{"compound": "PtCuZn2", "space_group": "P4/mmm", "method": "DFT-r2SCAN", "mean Bader basin volume (Pt) [Å³]": 19.2, "mean Bader basin volume (Cu) [Å³]": 11.9, "mean Bader basin volume (Zn) [Å³]": 11.2}
{"compound": "YPtSn₂", "space_group": "#63", "method": "DFT-r2SCAN", "mean Bader basin volume (Y) [Å³]": 17.8, "mean Bader basin volume (Pt) [Å³]": 27.1, "mean Bader basin volume (Sn) [Å³]": 24.9}
{"compound": "C₂₄H₂₆N₄O₆S₂", "space_group": "#2", "method": "r²SCAN+rVV10", "mean Bader basin volume (C) [Å³]": 10.2, "mean Bader basin volume (H) [Å³]": 5.7, "mean Bader basin volume (O) [Å³]": 17.3, "mean Bader basin volume (N) [Å³]": 13.9, "mean Bader basin volume (S) [Å³]": 5.2}
{"compound": "CaRh₃", "space_group": "#12", "method": "DFT-r2SCAN", "mean Bader basin volume (Ca) [Å³]": 12.7, "mean Bader basin volume (Rh) [Å³]": 18.7}
{"compound": "C₁₀H₁₇Cl₃CuN₄O", "space_group": "#2", "method": "r²SCAN+rVV10", "mean Bader basin volume (N) [Å³]": 12.0, "mean Bader basin volume (H) [Å³]": 5.5, "mean Bader basin volume (Cu) [Å³]": 12.3, "mean Bader basin volume (C) [Å³]": 9.6, "mean Bader basin volume (O) [Å³]": 19.2, "mean Bader basin volume (Cl) [Å³]": 30.9}
{"compound": "Ag₈Te₂S", "space_group": "#12", "method": "DFT-r2SCAN", "mean Bader basin volume (Ag) [Å³]": 19.6, "mean Bader basin volume (Te) [Å³]": 28.3, "mean Bader basin volume (S) [Å³]": 21.7}
{"compound": "Y₃PtGa₃Sn₂", "space_group": "#189", "method": "DFT-r2SCAN", "mean Bader basin volume (Y) [Å³]": 16.7, "mean Bader basin volume (Pt) [Å³]": 25.7, "mean Bader basin volume (Ga) [Å³]": 19.4, "mean Bader basin volume (Sn) [Å³]": 32.7}
{"compound": "Sc₅Zr₅Ge₆", "space_group": "#38", "method": "DFT-r2SCAN", "mean Bader basin volume (Sc) [Å³]": 11.6, "mean Bader basin volume (Zr) [Å³]": 18.8, "mean Bader basin volume (Ge) [Å³]": 27.2}
{"compound": "Ca2EuIrO6", "space_group": "R-3", "method": "DFT-r2SCAN", "mean Bader basin volume (Ca) [Å³]": 12.4, "mean Bader basin volume (Eu) [Å³]": 15.4, "mean Bader basin volume (Ir) [Å³]": 11.1, "mean Bader basin volume (O) [Å³]": 13.8}
{"compound": "(C₄H₆O₂N₂)(C₄H₄O₄)", "space_group": "#2", "method": "r²SCAN+rVV10", "mean Bader basin volume (C) [Å³]": 7.2, "mean Bader basin volume (H) [Å³]": 4.0, "mean Bader basin volume (O) [Å³]": 16.5, "mean Bader basin volume (N) [Å³]": 13.1}
{"compound": "Sr₂ZnO₂BrCl", "space_group": "#107", "method": "DFT-r2SCAN", "mean Bader basin volume (Sr) [Å³]": 17.1, "mean Bader basin volume (Zn) [Å³]": 9.7, "mean Bader basin volume (O) [Å³]": 13.3, "mean Bader basin volume (Br) [Å³]": 34.4, "mean Bader basin volume (Cl) [Å³]": 29.1}
{"compound": "C₅H₆N₁₀O", "space_group": "#2", "method": "r²SCAN+rVV10", "mean Bader basin volume (C) [Å³]": 5.8, "mean Bader basin volume (H) [Å³]": 3.2, "mean Bader basin volume (O) [Å³]": 12.1, "mean Bader basin volume (N) [Å³]": 13.7}
{"compound": "Sr₂TiRuO₆", "space_group": "#87", "method": "DFT-r2SCAN", "mean Bader basin volume (Sr) [Å³]": 15.5, "mean Bader basin volume (Ti) [Å³]": 6.8, "mean Bader basin volume (Ru) [Å³]": 10.1, "mean Bader basin volume (O) [Å³]": 12.0}
{"compound": "WMo", "space_group": "#65", "method": "DFT-r2SCAN", "mean Bader basin volume (W) [Å³]": 16.5, "mean Bader basin volume (Mo) [Å³]": 15.1}
{"compound": "Gd₃AuO₆", "space_group": "#2", "method": "DFT-r2SCAN", "mean Bader basin volume (Gd) [Å³]": 14.4, "mean Bader basin volume (Au) [Å³]": 17.8, "mean Bader basin volume (O) [Å³]": 13.3}
{"compound": "Al", "method": "DFT-r2SCAN", "mean Bader basin volume (Al) [Å³]": 15.9}
{"compound": "CeYbSi₂O₇", "space_group": "#5", "method": "r²SCAN+U", "mean Bader basin volume (Ce) [Å³]": 17.9, "mean Bader basin volume (Yb) [Å³]": 13.3, "mean Bader basin volume (Si) [Å³]": 2.8, "mean Bader basin volume (O) [Å³]": 15.8}
{"compound": "double perovskite Ba₂YReO₆", "method": "DFT-r2SCAN", "mean Bader basin volume (Ba) [Å³]": 22.7, "mean Bader basin volume (Y) [Å³]": 11.8, "mean Bader basin volume (Re) [Å³]": 10.0, "mean Bader basin volume (O) [Å³]": 13.4}
{"compound": "Rb₃Mn₂PaO₈", "space_group": "#5", "method": "r²SCAN+U", "mean Bader basin volume (Rb) [Å³]": 25.5, "mean Bader basin volume (Mn) [Å³]": 9.1, "mean Bader basin volume (Pa) [Å³]": 15.6, "mean Bader basin volume (O) [Å³]": 17.0}
{"compound": "Ti₂Ni₂Ir₂GaAl", "space_group": "#115", "method": "DFT-r2SCAN", "mean Bader basin volume (Ti) [Å³]": 9.0, "mean Bader basin volume (Ni) [Å³]": 13.1, "mean Bader basin volume (Ir) [Å³]": 22.7, "mean Bader basin volume (Ga) [Å³]": 12.2, "mean Bader basin volume (Al) [Å³]": 5.9}
{"compound": "CsAcMnTe₃", "space_group": "#11", "method": "r²SCAN+rVV10", "mean Bader basin volume (Cs) [Å³]": 40.3, "mean Bader basin volume (Mn) [Å³]": 16.7, "mean Bader basin volume (Ac) [Å³]": 27.4, "mean Bader basin volume (Te) [Å³]": 52.6}
{"compound": "Sc₂MgCu", "space_group": "#123", "method": "DFT-r2SCAN", "mean Bader basin volume (Sc) [Å³]": 14.7, "mean Bader basin volume (Mg) [Å³]": 25.4, "mean Bader basin volume (Cu) [Å³]": 26.6}
{"compound": "Sr₂Au₇Ge", "space_group": "#115", "method": "DFT-r2SCAN", "mean Bader basin volume (Sr) [Å³]": 18.7, "mean Bader basin volume (Au) [Å³]": 24.0, "mean Bader basin volume (Ge) [Å³]": 19.1}
{"compound": "Sr₂CuGe₂Si", "space_group": "#69", "method": "DFT-r2SCAN", "mean Bader basin volume (Sr) [Å³]": 19.7, "mean Bader basin volume (Cu) [Å³]": 20.4, "mean Bader basin volume (Ge) [Å³]": 27.6, "mean Bader basin volume (Si) [Å³]": 25.8}
{"compound": "Ba₃Cu", "space_group": "#123", "method": "DFT-r2SCAN", "mean Bader basin volume (Ba) [Å³]": 48.7, "mean Bader basin volume (Cu) [Å³]": 39.2}
{"compound": "Na₂Li₂SeS", "space_group": "#99", "method": "DFT-r2SCAN", "mean Bader basin volume (Na) [Å³]": 9.9, "mean Bader basin volume (Li) [Å³]": 3.5, "mean Bader basin volume (Se) [Å³]": 44.2, "mean Bader basin volume (S) [Å³]": 40.9}
{"compound": "Ag₃Zn₃In", "space_group": "#176", "method": "DFT-r2SCAN", "mean Bader basin volume (Ag) [Å³]": 18.4, "mean Bader basin volume (Zn) [Å³]": 14.3, "mean Bader basin volume (In) [Å³]": 18.2}
{"compound": "Sr₄YbF₁₀", "space_group": "#139", "method": "DFT-r2SCAN", "mean Bader basin volume (Sr) [Å³]": 16.2, "mean Bader basin volume (Yb) [Å³]": 15.2, "mean Bader basin volume (F) [Å³]": 15.5}
{"compound": "orthorhombic CaVO₃", "space_group": "#62", "method": "r²SCAN+U", "mean Bader basin volume (Ca) [Å³]": 11.1, "mean Bader basin volume (V) [Å³]": 6.7, "mean Bader basin volume (O) [Å³]": 12.0}
{"compound": "C₁₄H₁₄B₂N₂O₁₂Pt", "space_group": "#2", "method": "r²SCAN+rVV10", "mean Bader basin volume (N) [Å³]": 13.1, "mean Bader basin volume (H) [Å³]": 4.0, "mean Bader basin volume (Pt) [Å³]": 19.9, "mean Bader basin volume (B) [Å³]": 1.9, "mean Bader basin volume (C) [Å³]": 8.7, "mean Bader basin volume (O) [Å³]": 16.4}
{"compound": "GaSbO₄", "space_group": "#14", "method": "DFT-r2SCAN", "mean Bader basin volume (Ga) [Å³]": 7.0, "mean Bader basin volume (Sb) [Å³]": 8.8, "mean Bader basin volume (O) [Å³]": 12.3}
{"compound": "CaZnSi", "space_group": "#62", "method": "DFT-r2SCAN", "mean Bader basin volume (Ca) [Å³]": 13.7, "mean Bader basin volume (Zn) [Å³]": 17.9, "mean Bader basin volume (Si) [Å³]": 27.5}